PbWF6 [R-3] was studied in GGA-PBEsol (remark: doubtful), where its lattice parameter a equals 5.515 Å and its lattice parameter c equals 16.24 Å.